Calculations on orthorhombic iodyl disulfate (S<sub>2</sub>I<sub>2</sub>O<sub>11</sub>) (Pna2<sub>1</sub>) with r2SCAN+rVV10 yield an energy above hull (E<sub>hull</sub>) of 8 meV atom⁻¹, an E<sub>coh</sub> of 3.49 eV atom⁻¹, a density ρ of 3.83 g cm⁻³ and a formation energy with SOC of -0.792 eV atom⁻¹. With HSE06 hybrid DFT, we obtain for Br<sub>S</sub> in rhombohedral gallium(II) sulfide (GaS) (R-3m) (remark: further charges may be stable) a (+/−) transition level above the valence band of 1.84 eV and a (+/−) transition level below the conduction band of 0.58 eV. Calculations on a RhO<sub>2</sub>/Si(110) Schottky junction with r2SCAN with HSE06 band edges (remark: this method failed its lab check) yield an electron barrier height of 0.68 eV and a hole barrier height of 0.44 eV. Calculations on orthorhombic Nb<sub>5</sub>NiRu<sub>6</sub> (Immm) with r2SCAN meta-GGA yield an interband ε<sub>2</sub> averaged over 800–2500 nm of 43. Calculations on monoclinic Ga<sub>2</sub>Se<sub>2</sub>S (Cm) (-4.5% (100) biaxial strain) with r2SCAN+D3(BJ) (remark: doubtful) yield a mean atomic volume of 21 Å3/atom. Calculations on rhombohedral NaBa<sub>3</sub>TaS<sub>6</sub> (R-3c) with r2SCAN+rVV10 yield a Ta–S nearest-neighbor distance of 2.47 angstrom, a Na–S nearest-neighbor distance of 2.88 angstrom and a Ba–S nearest-neighbor distance of 3.16 angstrom. Calculations on orthorhombic FrTbZnSe<sub>3</sub> (Cmcm) with HSE06 hybrid DFT (remark: 4f levels left out) yield a calculated band gap of 3.0 eV. Calculations on orthorhombic Ti<sub>2</sub>Bi<sub>3</sub>Sb (Fmm2) with r2SCAN meta-GGA yield an unsigned on-site spin magnetic moment (Ti, w/ SOC) of 0.71 μB. With r2SCAN meta-GGA, we obtain for monoclinic Y<sub>2</sub>Rh<sub>2</sub>Al<sub>3</sub> (C2/m) a density of states at the Fermi level of 0.46 per eV per atom. With r2SCAN+DMFT at 600 K with a fixed double counting, we obtain for tetragonal FeGa<sub>2</sub>Se<sub>4</sub> (P-42m) a proportion of states on the magnetic ions at the poorer edge of the DMFT band gap, defined as 0 if the gap is absent or set by a broad band of 34 % and a DMFT lasting moment m averaged over the Fe sites of 3.44 μB. With DD-RSH-CAM, we obtain for monoclinic YBiSe<sub>2</sub>F<sub>2</sub> (Pm) a calculated band gap of 2.9 eV. Calculations on P on Si's site in Cu2BeSiS4 (I-42m) with r2SCAN with HSE06 band edges yield a zero-phonon transition energy for hole capture by the q = -1 defect of 1.44 eV, a d<sub>FC</sub> (hole capture, initial charge state -1) of 0.53 eV, an average phonon energy for hole capture in charge state -1 of 37 meV, a classical barrier for nonradiative hole capture in charge state -1 of 0.39 eV, a peak emission energy E<sub>em</sub> for hole capture at charge -1 (if radiative) of 0.91 eV and a full width at half maximum of the emission band at 300 K for hole capture at charge -1 of 0.42 eV. With r2SCAN+rVV10 and HSE06, we obtain for orthorhombic BaGd<sub>2</sub>S<sub>4</sub> (Pnma) an ion-clamped dielectric constant of 5.41, an ε<sub>ionic</sub> of 9.01, a real part of the refractive index of 2.33, a birefringence of 0.065, a sub-gap reflectivity R of 0.159 and an electronic part of the polarisability (α<sub>el</sub>) of 25.9 Å³ per formula unit. Calculations on Hf2TaSi2 (P4/mbm) with r2SCAN meta-GGA yield a shear modulus of 122 GPa, a modulus of elasticity in tension of 298 GPa, a Poisson's ratio of 0.22, a density ρ of 11.5 g cm⁻³, a B of 174 GPa and a universal elastic anisotropy (A<sub>U</sub>) of 0.22. Calculations on monoclinic CrVS<sub>3</sub> (P2<sub>1</sub>/m) (for T = 300 K) with r2SCAN meta-GGA yield a Λ<sub>median</sub> of heat-carrying phonons of 62 nm, a median v<sub>g</sub> of heat-carrying phonons of 3.2 km s⁻¹ and a κ-weighted median phonon relaxation time of 18 ps. With HSE06 hybrid DFT, we obtain for cubic YCo<sub>4</sub>Au<sub>3</sub>O<sub>12</sub> (Im-3) a calculated direct band gap of 2.83 eV and a calculated electronic band gap E<sub>g</sub> with SOC included of 2.80 eV. With r2SCAN+rVV10 shifted to the HSE06 gap, we obtain for Ta3I7 (Cmce) a calculated absorption edge offset above E<sub>g</sub> of 0.07 eV, an energy at which direct absorption first reaches 10 per micrometre of 1.43 eV and an ideal solar cell efficiency for a 0.5 μm thick absorber with direct absorption only of 24.6 %. Calculations on F on O's site in HfZrO4 (P-1) (site 2i at 0.43 0.17 0.34) with r2SCAN with HSE06 band edges (remark: further charges may be stable) yield a number of unpaired electrons (q = +1) of 0.00 and a number of unpaired electrons (q = 0) of 1. Calculations on ZrPd3Zn2 (P-3m1) with r2SCAN meta-GGA yield a stiffness coefficient c<sub>11</sub> of 211 GPa, a stiffness coefficient c<sub>12</sub> of 134 GPa, a stiffness coefficient c<sub>13</sub> of 122 GPa, a stiffness coefficient c<sub>33</sub> of 204 GPa, a stiffness coefficient c<sub>44</sub> of 18.3 GPa and a stiffness coefficient c<sub>14</sub> of 24.7 GPa. With r2SCAN+U, we obtain for KPuSn2Cl8 (P-1) an energy above hull (E<sub>hull</sub>) of 41 meV atom⁻¹ and a density ρ of 3.47 g cm⁻³. With r2SCAN meta-GGA, we obtain for FeNi3Ga2 (P-3m1) a magnetization M of 0.0 μ_B/atom. Calculations on monoclinic Co<sub>2</sub>Mn<sub>2</sub>VO<sub>6</sub>(PO<sub>4</sub>) (C2) with r2SCAN+U (remark: not an altermagnet) yield a spin polarisation of the current along its most favourable direction of 0.00 %, a largest altermagnetic band splitting of 0.00 eV and an average altermagnetic (AM) splitting of opposite-spin bands of 0.000 eV. With r2SCAN meta-GGA, we obtain for tetragonal Hf<sub>2</sub>Pd<sub>2</sub>GaSb (I-42d) (for T = 300 K) a κ<sub>L</sub> of 9.8 W m⁻¹ K⁻¹, a κ<sub>L</sub> (isotopically pure) of 9.9 W m⁻¹ K⁻¹, a lattice thermal conductivity κ<sub>L</sub> for 100 nm grains of 5.1 W m⁻¹ K⁻¹, a lattice thermal diffusivity of 5.0 mm²/s, a C<sub>V</sub> of 1.97 MJ/(m³ K) and a specific-heat-weighted anharmonic phonon linewidth in percent of frequency of 0.58. With r2SCAN meta-GGA, we obtain for trigonal Hf<sub>4</sub>CNS<sub>2</sub> (P-3m1) a Hf 5d orbital occupancy per atom of 2.7, a normalized first moment of the occupied Hf 5d projected density of states about E<sub>F</sub> of -4.08 eV, a C 2p orbital occupancy per atom of 3.3, a normalized first moment of the occupied C 2p projected density of states about E<sub>F</sub> of -4.26 eV, a N 2p orbital occupancy per atom of 4.0 and a normalized first moment of the occupied N 2p projected density of states about E<sub>F</sub> of -6.34 eV. With r2SCAN meta-GGA, we obtain for the (102) surface of BaNd2CoS5 (I4/mcm) (ending in Nd over S) a specific surface energy of 0.7 J/m^2. Calculations on liberite (lithium beryllium silicate) with r2SCAN+SOC yield a spin-orbit-induced spin splitting in the valence band of 0.00 meV and a spin-splitting energy ΔE (CB) of 0.00 meV. Calculations on hexagonal K<sub>6</sub>MgO<sub>4</sub> (P6<sub>3</sub>mc) with r2SCAN meta-GGA (remark: without LO-TO splitting) yield a highest-frequency Γ mode without LO–TO splitting of 464 cm⁻¹. With r2SCAN meta-GGA, we obtain for monoclinic Sb<sub>3</sub>O<sub>4</sub>F (P2<sub>1</sub>/c) (for T = 600 K) a κ<sub>L</sub> along a of 0.94 W m⁻¹ K⁻¹, a κ<sub>L</sub>,b of 0.77 W m⁻¹ K⁻¹ and a κ<sub>L</sub> along c of 0.94 W m⁻¹ K⁻¹. With r2SCAN meta-GGA, we obtain for rhombohedral YSc<sub>2</sub>Cu<sub>2</sub>Ga<sub>2</sub> (R-3m) a ⟨V<sub>Bader</sub>⟩(Y) of 16.7 Å³, a ⟨V<sub>Bader</sub>⟩(Sc) of 13.2 Å³, a ⟨V<sub>Bader</sub>⟩(Cu) of 20.3 Å³ and a ⟨V<sub>Bader</sub>⟩(Ga) of 25.1 Å³. Calculations on LiTiRhSn (F-43m) with DFT (PBEsol) yield an isotropic Poisson ratio (VRH) of 0.294, a v<sub>L</sub> (polycrystal) of 5.511 km s⁻¹, a transverse sound velocity v<sub>t</sub> of the polycrystalline aggregate of 2.976 km s⁻¹ and a θ<sub>D</sub> from elastic constants of 400.6 K. Calculations on SrCoRhO6 (P1) with r2SCAN+U yield a stiffness coefficient c<sub>11</sub> of 207 GPa, a stiffness coefficient c<sub>12</sub> of 106 GPa, a stiffness coefficient c<sub>13</sub> of 66.7 GPa, a stiffness coefficient c<sub>22</sub> of 212 GPa, a stiffness coefficient c<sub>23</sub> of 69.4 GPa and a stiffness coefficient c<sub>33</sub> of 124 GPa. Calculations on tetragonal Ba<sub>4</sub>AlAs<sub>4</sub> (P4<sub>2</sub>/nmc) with r2SCAN+rVV10 yield an electric field gradient V<sub>zz</sub> at Ba of -4.60 ×10²¹ V/m², an electric field gradient asymmetry η at the barium nucleus of 0.97, a magnitude of the Ba quadrupole coupling constant of 26.2 MHz, a highest zero-field quadrupole resonance frequency of the Ba nuclei of 15.0 MHz, an electric field gradient V<sub>zz</sub> at Al of 0.33 ×10²¹ V/m² and an electric field gradient asymmetry η at the aluminum nucleus of 0.00.